Calculated properties

With r²SCAN, we obtain for Co3 Ni1 [Pm-3m] (constrained to the MoCo3 lattice) a density of states within about 0.2 eV of the Fermi level of 0.708 states/eV per atom, a mean Fermi velocity of 4.024 10⁵ m/s, a spin polarisation near the Fermi level of -67.24 % and a largest spin moment on one atom of 2.002 μB.
With HSE06 + spin-orbit coupling, we obtain for valence-band holes in Al1 Si1 Te1 [R-3m] a Seebeck coefficient at 600 K (doping 1e+18 per cm³) of 494 μV/K, a Seebeck coefficient at 600 K (doping 1e+19 per cm³) of 299 μV/K and a Seebeck coefficient at 600 K (doping 1e+20 per cm³) of 126 μV/K.
With r²SCAN, we obtain for Ag2 Al1 Au8 [C2/m] an electrons per atom (filled shells, Ag 4d) of 9.9, a band centre from the Fermi level (filled shells, Ag 4d) of -4.58 eV, an electrons per atom (filled shells, Au 5d) of 9.7, a band centre from the Fermi level (filled shells, Au 5d) of -4.58 eV, an electrons per atom (filled shells, Al 3p) of 2.4 and a band centre from the Fermi level (filled shells, Al 3p) of -4.70 eV.
With GGA-PBEsol, we obtain for P1 Ru1 Ta1 [Pnma] a density of states within about 0.4 eV of the Fermi level of 0.348 states/eV per atom.
With HSE06, we obtain for Cu2 Ge1 Si1 Sr1 [I4mm] (remark: doubtful: it includes the strain energy of another functional's geometry) a formation energy of -0.35 eV/atom.
Calculations on Al vacancy hopping in rhombohedral lanthanum aluminate (triply negative) with RPA+ on r2SCAN's orbitals (remark: In 80 sites r2SCAN's value is 7.30 eV, so it may not be converged with the cell's size; not checked against measurements) yield a migration barrier (one hop, over the shortest distance, 3.79 Å) of 8.12 eV.
Calculations on Mo1 Ni2 Rh2 [C2/m] with r²SCAN yield a formation energy of -0.08 eV/atom.
Calculations on Mg1 Rh2 [Cm] with r²SCAN yield a reflectance (450 nm) of 66 %, a reflectance (550 nm) of 68 %, a reflectance (633 nm) of 69 % and a reflectance (650 nm) of 69 %.
Calculations on Sr2ZrIrO6 [I4/m] with r²SCAN yield a calculated band gap with spin-orbit coupling of 0.00 eV.
With r2SCAN+rVV10, we obtain for Br1 Cl1 Pd1 [P21/c] a mean electron effective mass of 1.20 m_e.
With HISS, we obtain for the (110) Al1 Ir1 Mn1 Nb1 surface [F-43m] (4.3 Å thick) a density of states within about 0.2 eV of the Fermi level of 0.276 states/eV per atom, a spin polarisation near the Fermi level of 41.51 % and a largest spin moment on one atom of 3.984 μB.
With r2SCAN with HSE06 band edges, we obtain for Cr on Ti's site in SrTiN2 [P4/nmm] (remark: further charges may be stable) a unpaired electrons (charge +2) of 0.00, a unpaired electrons (charge +1) of 1 and a unpaired electrons (charge 0) of 2.
Calculations on Al2 Ca3 Sb4 [C2/c] with r2SCAN+rVV10 yield a bulk modulus of 42 GPa.
With HSE06, we obtain for HfZrTiSiSe8 [I-4] (remark: doubtful) a calculated band gap of 0.75 eV.
Calculations on Cs2 Se8 Sr1 U3 [R3m] with r2SCAN+rVV10 yield an electron density of states mass of 5.1 m_e, an effective density of conduction states at 300 K of 2.9e+20 per cm³, a distance to the next conduction band of its spin of 0.04 eV, a distance to the conduction bottom of the other spin of 1.12 eV, a hole mass of 9.7 m_e and a hole density of states mass of 6.7 m_e.
Calculations on ordered Sc4.5Al1.5N [P-3m1] with r²SCAN yield a rms displacement along one axis at 298 K (Sc) of 0.081 Å, a rms displacement along one axis at 298 K (Al) of 0.082 Å and a rms displacement along one axis at 298 K (N) of 0.072 Å.
With r²SCAN, we obtain for Ca2 Mg1 N2 [Cmc21] a volume of 14.8 Å³/atom.
With PET-OMAD-S (machine-learned potential), we obtain for ordered Ba0.5Sr0.5CuP [P-3m1] (remark: without LO-TO splitting) a highest zone-center phonon frequency of 254 cm-1.
With r2SCAN+rVV10, we obtain for Br3 La1 N1 Pu1 [C2/m] a field gradient Vzz (La) of 8.15 ×10²¹ V/m², a field gradient's asymmetry (La) of 0.98, a quadrupole coupling size (La) of 40.6 MHz, a highest NQR line (La) of 7.80 MHz, a field gradient Vzz (N) of 2.05 ×10²¹ V/m² and a field gradient's asymmetry (N) of 0.76.
With r²SCAN, we obtain for a disordered solid solution of SrSc1.5Tb0.5S4 [Pnma] a formation energy of -2.34 eV/atom.
Calculations on La3FeGaS7 [P63] with r²SCAN yield a rms displacement at 298 K (La, c) of 0.107 Å, a rms displacement at 298 K (La, perpendicular to c) of 0.093 Å, a rms displacement at 298 K (Fe, c) of 0.101 Å, a rms displacement at 298 K (Fe, perpendicular to c) of 0.113 Å, a rms displacement at 298 K (Ga, c) of 0.083 Å and a rms displacement at 298 K (Ga, perpendicular to c) of 0.100 Å.
Calculations on NiVO4 [Cm] with r2SCAN+U yield a hole mass (at 12° from c) of 2.1 m_e, a hole mass (at 12° from the normal to the bc plane) of 3.0 m_e and a hole mass (along b) of 3.9 m_e.
Calculations on NaVOF4·H2O [Pna21] with r²SCAN yield a gap slope with pressure of -46.5 meV/GPa, a calculated gap slope with log volume of 0.92 eV, a calculated least direct gap slope with log volume of 0.99 eV and a hydrostatic bulk modulus of 19.7 GPa.
With r²SCAN, we obtain for breyite (calcium metasilicate) [P-1] a net magnetic moment of 0.00 μB/atom.
With r²SCAN, we obtain for Er1 Mn1 Ni4 [F-43m] a plasma frequency of 3.68 eV, a rms Fermi velocity of 2.78 ×10⁵ m/s, a resistivity times mean free path of 12.2 ×10⁻¹⁶ Ω m² and a spin polarisation of current of -8 %.
Calculations on N-site H in amorphous Si42.86N57.14 (at.%) (mean of the individual site values) with HSE06 (remark: this method missed its lab check in oxides; a learned potential made the glass; only 3 of 6 sites gave a value) yield a vertical level above valence band (charge +2 to +1) of 3.03 eV and a vertical level below conduction band (charge +2 to +1) of 1.33 eV.
With HSE06, we obtain for Li4CdO3 [R-3m] a calculated band gap of 4.13 eV.
With r²SCAN, we obtain for Rb3Nb(O2)4 (rubidium tetraperoxoniobate) [I-42m] an electron Frohlich coupling of 9.92, a hole Frohlich coupling of 15.1 and a mean longitudinal polar phonon of 25 meV.
Calculations on the (101) inverse spinel copper(II) gallate surface [Imma] (terminated by half a plane of Cu, with Ga beneath, from the bulk band edges) with r²SCAN yield a surface ionization energy of 5.40 eV.
Calculations on Cu1 O3 V1 [Im-3] (+1.6% biaxial strain parallel to (111), zero out-of-plane strain) with r²SCAN yield a mean distance to the nearest neighbour of 1.956 Å, a shortest distance from Cu to its first shell of neighbours of 1.970 Å and a longest distance from Cu to its first shell of neighbours of 2.598 Å.
Calculations on Al2 Cr1 Cu1 S8 Ti2 [Cm] with r²SCAN yield a rms displacement along one axis at 0 K (Cu) of 0.047 Å, a rms displacement along one axis at 0 K (Al) of 0.052 Å, a rms displacement along one axis at 0 K (Cr) of 0.042 Å, a rms displacement along one axis at 0 K (Ti) of 0.045 Å and a rms displacement along one axis at 0 K (S) of 0.048 Å.
Calculations on the (110) surface of Zn2TiGeN4 [I-4] with r²SCAN yield a surface energy of 1.85 J/m2.